First-principles data

Crystal & Space group & Functional & Result \\
\hline
hexagonal scandium arsenide (Sc₂As) & P6̄2m, #189 & PBEsol & cell volume V 173.7 Å³; number of atoms in the cell 9 \\
cubic Li₂PtAl intermetallic & F4̄3m, #216 & r2SCAN & unit cell volume (Z = 4) 217.3 Å³ \\
orthorhombic RuIrCu₆Al₈ intermetallic & Cmmm, #65 & MACE-MPA-0 (machine-learned potential) & cell volume 423.9 Å³; number of formula units Z 2 \\
tetragonal zircon BiVO4 & I41/amd & mBEEF & volume of the unit cell 346.6 Å³; number of formula units Z 4 \\